r²SCAN predicts that KCuFe$_2$Se$_4$·H$_2$O (P4$_1$) has a cell volume of 927.5 Å³ and a number of atoms in the cell of 44. r²SCAN gives Rb$_4$HfTe$_4$ (I$\bar{4}$2m) a unit cell volume of 831.0 Å³, a number of atoms in the cell of 18 and a volume per atom of 46.17 Å³. r2SCAN+rVV10 gives InSnSiSb (Pc) a unit cell volume (Z = 20) of 2493 Å³. r2SCAN+rVV10 gives Tl$_2$Cr$_2$TeSe$_6$ (C2/m) a conventional cell volume (Z = 2) of 573.1 Å³.